[r²SCAN+rVV10] triclinic C40H24S2 in P-1, no. 2: mean Bader charge (C) = -0.05 e, mean Bader charge (H) = 0.06 e, mean Bader charge (S) = 0.26 e
[DFT (r2SCAN)] monoclinic Ga2Pd3Mn in P2/m, no. 10: volume = 14.6 Å³/atom